1. palladium dioxide (PdO2) (R-3m): r2SCAN+rVV10 first-order pressure coefficient of the electronic gap -69.1 meV/GPa, calculated volume deformation potential of the band gap aV 2.14 eV, calculated hydrostatic deformation potential of the lowest direct gap (dE/d ln V) 2.12 eV, bulk modulus 31.0 GPa
2. Ba4Bi2O (P21/m): r2SCAN+rVV10 b-axis electron effective mass 0.20 m_e, me* (6° from a*) 0.25 m_e, me* (6° from [001]) 0.58 m_e
3. AlGaIrNi (P4mm): r²SCAN Fermi-level DOS including spin-orbit effects 0.37 per eV per atom
4. Pd9AuSb2 (P4/mmm): r²SCAN (remark: metallic, and in good metals electrons carry most of the heat) ratio of bulk to shear moduli (K/G) 3.55, longitudinal elastic wave velocity (vl) 4.34 km s⁻¹, transverse sound velocity 1.96 km s⁻¹, average elastic wave velocity vm 2.21 km s⁻¹, Debye temperature TD 261 K, κ_min 0.72 W/(m·K)
5. GaMnNbO6 (P42nm), at 600 K: r2SCAN+U lattice thermal conductivity along the a axis 4.3 W/(m·K), phonon thermal conductivity along b 4.3 W/(m·K), LTC along the c-axis 4.6 W/(m·K)
6. antimony telluroiodide (SbTeI) (C2/m), electron transport: HSE06 + spin-orbit coupling 300 K Seebeck coefficient when doped to 1e+18 carriers per cubic centimeter -399 uV/K, 300 K Seebeck coefficient when doped to 1e+19 carriers per cubic centimeter -206 uV/K, 300 K Seebeck coefficient when doped to 1e+20 carriers per cubic centimeter -66 uV/K, 300 K Seebeck coefficient when doped to 1e+21 carriers per cubic centimeter -22 uV/K
7. Dy2CuB8O16 (P21/c): r²SCAN (remark: 4f levels left out) energy above the hull (EAH) 23 meV per atom, ρ 4.59 g cm⁻³, total magnetic moment without the 4f contribution 1 μB per formula unit
8. BaLi3 (Pmmm): MS-PBEl formation energy 0.0 eV per atom
9. B2IrRhY (I-4m2): r²SCAN (ρλ)_max (worst transport axis) 17.9 ×10⁻¹⁶ Ω m²
10. LiNaS2Zn (P3m1): r²SCAN formation energy -1.3 eV per atom
11. BC2Sr (P21/c): r2SCAN+rVV10 incompressibility 99 GPa
12. O3SrTa (Pnma), at 300 K: r²SCAN heat-carrier mean free path (median) 5.6 nm, median group velocity vg of the heat carriers 2.6 km s⁻¹, κ-weighted median phonon relaxation time 2.7 ps
13. Ag4Te3S8 (R-3m): r²SCAN real part ε1 of the complex permittivity for 633 nm light 16, optical dielectric constant (imaginary part, 633 nm) 12
14. amorphous In79Zn11Zr10 oxide: r2SCAN+rVV10 (remark: a learned potential made the glass) average In Born effective charge Z* 3.26 e, average O Born effective charge Z* -2.21 e, average Zn Born effective charge Z* 2.14 e, average Zr Born effective charge Z* 4.95 e
15. Ag2F8Sr (I422): r²SCAN (remark: without LO-TO splitting) maximum zone-center phonon frequency (no LO-TO splitting) 583 cm-1
16. La3Pd2Cu (P21/m): r²SCAN DOS at EF 0.76 per eV per atom
17. Fe7Rh (Im-3m): r²SCAN mean Bader charge on iron atoms 0.13 e, mean Bader charge on rhodium atoms -0.91 e
18. InLa2Si2 (P4/mbm), Bi on the Si site, 1 in 12: PBEsol substitution energy E_sub 0.5 eV
19. BaCuSi (P-6m2): SG4 density of electronic states g(E) within roughly 0.2 eV on either side of the Fermi level 0.773 states/eV per atom, mean carrier speed at the Fermi energy 3.728 10⁵ m/s, directionally averaged bare plasma frequency 4.283 eV, intraband plasma energy for polarisation parallel to the basal plane 5.142 eV, intraband plasma frequency ωp (E ∥ c) 1.470 eV, mean ρ0 × λ over crystal directions 15.76 10⁻¹⁶ Ω m²
20. bromine monochloride (BrCl) (Cmcm): r2SCAN+rVV10 powder SHG coefficient 0.00 pm/V, largest nonlinear optical coefficient d with fundamental and second harmonic polarised in the same direction 0.00 pm/V
21. GeNi4P3Y2 (P-4m2): r²SCAN (remark: metallic, and in good metals electrons carry most of the heat) ratio of bulk to shear moduli (K/G) 2.52, longitudinal elastic wave velocity (vl) 5.88 km s⁻¹, transverse sound velocity 2.99 km s⁻¹, average elastic wave velocity vm 3.35 km s⁻¹, Debye temperature TD 410 K, κ_min 1.1 W/(m·K)
22. Hf3O8Sn (P2): Boltzmann equation in r2SCAN relative coherence contribution to the lattice thermal conductivity at 300 K (BTE, r2SCAN) 2.68 %, ratio of largest to smallest principal lattice thermal conductivity at 300 K from the phonon Boltzmann equation at the r²SCAN level 1.55, lattice thermal conductivity along the least conductive direction at 300 K (BTE, r2SCAN) 8.49 W/(m·K), average phonon linewidth-to-frequency ratio at 300 K from the Boltzmann transport equation with r2SCAN 1.28 %, κl,avg at T = 300 K (r²SCAN) 11.4 W/(m·K)
23. Pt9Sc2Zn (P4/mmm): r²SCAN Fermi-level DOS including spin-orbit effects 0.76 per eV per atom, binding energy per atom relative to free atoms (SOC included) 5.50 eV per atom
24. Mn3Sn2 (Pnma), (0 0 1)-oriented surface: the study of adsorption in BEEF-vdW (on RPBE's structures) standard deviation of the oxygen adsorption energy over the BEEF-vdW ensemble 0.25 eV